Computed values

Within r2SCAN+rVV10, monolayer ZrNCl supported on Tl(0001) is found to have an unrelaxed W_sep of 0.374 J m⁻², a vertical separation dz at the interface of 3.09 Å and a WF of the contact of 3.66 eV.
Within r2SCAN+rVV10, monolayer WSSe (Se side down) on Mo(110) is found to have an unrelaxed W_sep of 1.379 J m⁻², a vertical separation dz at the interface of 2.532 Å, a WF of the contact of 4.677 eV and a change in E_vac after adding the 2D layer of 0.169 eV.